Simulation summary

When CuSr [R-3m, #166] (under uniaxial strain of -2% in the [0001] direction) is calculated with SevenNet-l3i5 (machine-learned potential) (remark: without LO-TO splitting), the highest-frequency Γ mode without LO–TO splitting is 197 1/cm. When PtCs5O2Se [P4/mmm, #123] is calculated with r2SCAN+rVV10, the effective hole mass parallel to the ab plane is 2.9 mₑ and the hole eff. mass (c direction) is 5.2 mₑ. When the (001) surface of PuPt [Cmcm] (ending in PuPt over PuPt) is calculated with r2SCAN meta-GGA, the specific surface energy is 1.30 J m-2. When In2CuAgS4 [I-4, #82] (at 4 GPa) is calculated with PET-MAD-S 1.6 (machine-learned potential), the softest optical mode frequency at q = 0 (negative if unstable) is 25.95 1/cm.